First-principles data

When NaTl$_2$SbO$_6$ (#146) is calculated with r2SCAN meta-GGA, the electron mass (in the ab plane) is 0.24 m_e and the electron mass (along c) is 0.26 m_e.